Within r2SCAN+rVV10, trigonal In3AsTe2I2 (space group P3m1, #156) is found to have a DOS effective mass of electrons mde of 0.13 m0, an effective electron mass mn* in the direction of lowest mass of 0.10 m0, a m*e along the heaviest axis of 0.32 m0, a splitting between the lowest and next conduction bands at the conduction band minimum of 0.65 eV, a hole density-of-states effective mass of 3.15 m0 and a hole effective mass in the lightest direction of 1.29 m0.
Within r2SCAN, orthorhombic PbTiO3 (space group Amm2, #38) is found to have a DOS effective mass of electrons mde of 1.07 m0, an effective electron mass mn* in the direction of lowest mass of 0.64 m0, a m*e along the heaviest axis of 1.67 m0, a splitting between the lowest and next conduction bands at the conduction band minimum of 0.52 eV, a hole density-of-states effective mass of 0.58 m0 and a hole effective mass in the lightest direction of 0.31 m0.
tetragonal RbBiF4 (space group P4/mmm, #123) was studied in r2SCAN, where its DOS effective mass of electrons mde equals 0.56 m0, its effective electron mass mn* in the direction of lowest mass equals 0.45 m0, its m*e along the heaviest axis equals 0.91 m0, its splitting between the lowest and next conduction bands at the conduction band minimum equals 3.59 eV, its hole density-of-states effective mass equals 4.91 m0 and its hole effective mass in the lightest direction equals 3.70 m0.
Within r2SCAN, SrMgSn2O6 (space group R3) is found to have a DOS effective mass of electrons mde of 0.33 m0, an effective electron mass mn* in the direction of lowest mass of 0.31 m0, a m*e along the heaviest axis of 0.39 m0, a splitting between the lowest and next conduction bands at the conduction band minimum of 3.66 eV, a hole density-of-states effective mass of 14.67 m0 and a hole effective mass in the lightest direction of 3.76 m0.
K3Sb (space group P63/mmc) was studied in r2SCAN+rVV10, where its DOS effective mass of electrons mde equals 0.18 m0, its effective electron mass mn* in the direction of lowest mass equals 0.15 m0, its m*e along the heaviest axis equals 0.20 m0, its splitting between the lowest and next conduction bands at the conduction band minimum equals 2.08 eV, its hole density-of-states effective mass equals 25.00 m0 and its hole effective mass in the lightest direction equals 2.67 m0.
Rb2SnBr4 (space group Cmce) was studied in r2SCAN+rVV10, where its DOS effective mass of electrons mde equals 0.70 m0, its effective electron mass mn* in the direction of lowest mass equals 0.19 m0, its m*e along the heaviest axis equals 13.98 m0, its splitting between the lowest and next conduction bands at the conduction band minimum equals 0.34 eV, its hole density-of-states effective mass equals 0.76 m0 and its hole effective mass in the lightest direction equals 0.14 m0.
orthorhombic PtSnS (space group Pca2_1, #29) was studied in r2SCAN+rVV10, where its DOS effective mass of electrons mde equals 0.62 m0, its effective electron mass mn* in the direction of lowest mass equals 0.20 m0, its m*e along the heaviest axis equals 0.33 m0, its splitting between the lowest and next conduction bands at the conduction band minimum equals 0.63 eV, its hole density-of-states effective mass equals 1.83 m0 and its hole effective mass in the lightest direction equals 0.31 m0.
Bi2WO6 (space group Pca21) was studied in r2SCAN, where its DOS effective mass of electrons mde equals 3.36 m0, its effective electron mass mn* in the direction of lowest mass equals 0.76 m0, its splitting between the lowest and next conduction bands at the conduction band minimum equals 0.03 eV, its hole density-of-states effective mass equals 5.18 m0, its hole effective mass in the lightest direction equals 2.53 m0 and its largest principal effective mass of holes equals 6.77 m0.
Within r2SCAN+D4, monoclinic BiHgO2Br (space group P2_1/m, #11) is found to have a DOS effective mass of electrons mde of 0.90 m0, a smallest vertical gap to the next band up among states near the conduction band edge of 1.15 eV, an effective electron mass mn* in the direction of lowest mass of 0.47 m0, a m*e along the heaviest axis of 1.42 m0, a splitting between the lowest and next conduction bands at the conduction band minimum of 1.47 eV and a hole density-of-states effective mass of 2.23 m0.
rhombohedral TlIn(BO3)2 (space group R-3, #148) was studied in r2SCAN, where its DOS effective mass of electrons mde equals 0.49 m0, its effective electron mass mn* in the direction of lowest mass equals 0.40 m0, its m*e along the heaviest axis equals 0.80 m0, its splitting between the lowest and next conduction bands at the conduction band minimum equals 4.04 eV, its hole density-of-states effective mass equals 5.20 m0 and its hole effective mass in the lightest direction equals 1.32 m0.
Within r2SCAN+rVV10, orthorhombic CaLu2Po4 (space group Imma, #74) is found to have a DOS effective mass of electrons mde of 0.51 m0, an effective electron mass mn* in the direction of lowest mass of 0.22 m0, a m*e along the heaviest axis of 2.48 m0, a splitting between the lowest and next conduction bands at the conduction band minimum of 0.12 eV, a hole density-of-states effective mass of 0.61 m0 and a hole effective mass in the lightest direction of 0.38 m0.
rhombohedral Mg3TeO6 (space group R3, #146) was studied in r2SCAN, where its DOS effective mass of electrons mde equals 0.471 m0, its effective electron mass mn* in the direction of lowest mass equals 0.471 m0, its m*e along the heaviest axis equals 0.492 m0, its splitting between the lowest and next conduction bands at the conduction band minimum equals 4.63 eV, its hole density-of-states effective mass equals 16.683 m0 and its hole effective mass in the lightest direction equals 6.581 m0.
Within r2SCAN, ilmenite-type CaSnO3 is found to have a DOS effective mass of electrons mde of 0.393 m0, an effective electron mass mn* in the direction of lowest mass of 0.372 m0, a m*e along the heaviest axis of 0.464 m0, a splitting between the lowest and next conduction bands at the conduction band minimum of 3.47 eV, a hole density-of-states effective mass of 16.58 m0 and a hole effective mass in the lightest direction of 3.399 m0.
trigonal NaCuMnS2 (space group P3m1, #156) was studied in r2SCAN+rVV10, where its DOS effective mass of electrons mde equals 4.45 m0, its effective electron mass mn* in the direction of lowest mass equals 1.71 m0, its m*e along the heaviest axis equals 7.19 m0, its splitting between the lowest and next conduction bands at the conduction band minimum equals 0.09 eV, its hole density-of-states effective mass equals 1.91 m0 and its hole effective mass in the lightest direction equals 0.57 m0.
Within r2SCAN+rVV10, monoclinic Tl4SeCl2 (space group Cc, #9) is found to have a DOS effective mass of electrons mde of 0.56 m0, an effective electron mass mn* in the direction of lowest mass of 0.30 m0, a m*e along the heaviest axis of 0.37 m0, a splitting between the lowest and next conduction bands at the conduction band minimum of 0.95 eV, a hole density-of-states effective mass of 2.34 m0 and a hole effective mass in the lightest direction of 0.29 m0.
Within r2SCAN, Tl2HgGeS4 (space group I-42m) is found to have a DOS effective mass of electrons mde of 0.60 m0, an effective electron mass mn* in the direction of lowest mass of 0.31 m0, a m*e along the heaviest axis of 0.85 m0, a splitting between the lowest and next conduction bands at the conduction band minimum of 1.35 eV, a hole density-of-states effective mass of 1.29 m0 and a hole effective mass in the lightest direction of 0.70 m0.